A Sb dopant on a Te site (Sb<sub>Te</sub>) in BiSiTe<sub>3</sub> [R-3] (under the most favorable growth conditions for the defect) was studied in r2SCAN+rVV10 with HSE06 band edges, where its formation energy with Fermi level in mid gap equals 0.29 eV.

Within r2SCAN+rVV10 with HSE06 band edges, a vacancy on the Ag sublattice (V<sub>Ag</sub>) in SnAg<sub>2</sub>BaSe<sub>4</sub> [I222] (under the most favorable growth conditions for the defect) is found to have a formation energy with Fermi level in mid gap of -0.43 eV.

Within r2SCAN with HSE06 band edges, a vacancy on the Se sublattice (V<sub>Se</sub>) in MgCaSe<sub>2</sub> [R-3m] (under the most favorable growth conditions for the defect) (remark: further charges may be stable) is found to have a formation energy with Fermi level in mid gap of 1.26 eV.

Within r2SCAN with HSE06 band edges, an Al-on-Zn antisite (Al<sub>Zn</sub>) in gahnite (Al<sub>2</sub>ZnO<sub>4</sub>) (under the most favorable growth conditions for the defect) is found to have a formation energy with Fermi level in mid gap of -0.85 eV.

A Se-on-As antisite (Se<sub>As</sub>) in SbAs<sub>3</sub>Se<sub>6</sub> [P2<sub>1</sub>/m] (Wyckoff 2e, fractional coordinates (0.36, 0.25, 0.95), defect formation energy minimized over allowed chemical potentials) was studied in r2SCAN+rVV10 with HSE06 band edges (remark: further charges may be stable), where its formation energy with Fermi level in mid gap equals 0.80 eV.

Within r2SCAN with HSE06 band edges, Cr on Lu's site in scheelite-type LuVO4 [I41/a] (in the growth that favours it most) is found to have a formation energy with Fermi level in mid gap of 1.51 eV.

Within r2SCAN+rVV10 with HSE06 band edges, a F dopant on a Te site (F<sub>Te</sub>) in Cd<sub>7</sub>MgTe<sub>8</sub> [F-43m] (Wyckoff 16e, fractional coordinates (0.12, 0.12, 0.12), defect formation energy minimized over allowed chemical potentials) is found to have a formation energy with Fermi level in mid gap of 2.17 eV.

A vacancy on the O sublattice (V<sub>O</sub>) in ScYO<sub>3</sub> [P6<sub>3</sub>cm] (Wyckoff position 6c at (0.36, 0, 0.44), growth conditions giving the defect its lowest formation energy) was studied in r2SCAN with HSE06 band edges (remark: further charges may be stable), where its formation energy with Fermi level in mid gap equals -2.14 eV.

Within r2SCAN with HSE06 band edges, interstitial N in SrTiN2 [P4/nmm] (in the growth that favours it most) is found to have a formation energy with Fermi level in mid gap of 2.50 eV.

N on Se's site in Ag2MgSiSe3S [Cm] (site 4b at 0.11 0.23 0.71, in the growth that favours it most) was studied in r2SCAN with HSE06 band edges, where its formation energy with Fermi level in mid gap equals 2.46 eV.

Li at an interstitial site (Li<sub>i</sub>) in wurtzite-derived Mg<sub>2</sub>PN<sub>3</sub> (under the most favorable growth conditions for the defect) was studied in r2SCAN with HSE06 band edges (remark: further charges may be stable), where its formation energy with Fermi level in mid gap equals 1.99 eV.

Within r2SCAN+rVV10 with HSE06 band edges, a F dopant on an O site (F<sub>O</sub>) in C<sub>3</sub>H<sub>12</sub>NNaO<sub>8</sub>P<sub>2</sub> [P-1] (Wyckoff position 2i (0.36, 0.3, 0.97), chemical potentials set by the decomposition products) is found to have a formation energy with Fermi level in mid gap of 0.92 eV.